Simulation summary

Q: What does PBEsol+SOC give for the neutral V_{H} defect in SrH2S2 (#164) (45-atom supercell)?
A: The net spin moment of the cell is 0.997 μB and the largest orbital moment on one atom, in size is 0.001 μB.